Simulation summary

According to r2SCAN+rVV10, defect chalcopyrite mercury gallium telluride [I-4, no. 82] (at a temperature of 300 K) has a lattice contribution to the thermal conductivity of 1.9 W m-1 K-1, a kL (no isotope scattering) of 1.9 W m-1 K-1, a κL at 100 nm grain size of 1.1 W m-1 K-1, a thermal diffusivity of the lattice of 1.5 mm²/s, a CV of 1.26 MJ/(m³ K) and a heat-capacity-weighted anharmonic phonon linewidth as a percentage of frequency of 1.4. According to r2SCAN, hexagonal SrSO4 (strontium sulfate) [P6_422, no. 181] (at a temperature of 300 K) has a phonon thermal conductivity along the a axis of 2.0 W m-1 K-1 and a lattice thermal conductivity along the b axis of 2.0 W m-1 K-1. In experiments on SrSO4 (celestite, Pnma), the thermal conductivity is 1.88 W/(m K) (single crystal, 273 K, crystal orientation unknown). According to r2SCAN+U, orthorhombic Sr4CrTaO8 [Cmmm, no. 65] (at a temperature of 600 K) has a lattice contribution to the thermal conductivity of 2.3 W m-1 K-1, a kL (no isotope scattering) of 2.3 W m-1 K-1, a κL at 100 nm grain size of 2.0 W m-1 K-1, a thermal diffusivity of the lattice of 0.81 mm²/s, a CV of 2.81 MJ/(m³ K) and a heat-capacity-weighted anharmonic phonon linewidth as a percentage of frequency of 6.9. According to r2SCAN, trigonal SrPtIrO6 [P312, no. 149] (at a temperature of 300 K) has a lattice contribution to the thermal conductivity of 8.3 W m-1 K-1, a kL (no isotope scattering) of 8.3 W m-1 K-1, a κL at 100 nm grain size of 5.7 W m-1 K-1, a thermal diffusivity of the lattice of 3.7 mm²/s, a CV of 2.22 MJ/(m³ K) and a heat-capacity-weighted anharmonic phonon linewidth as a percentage of frequency of 0.93.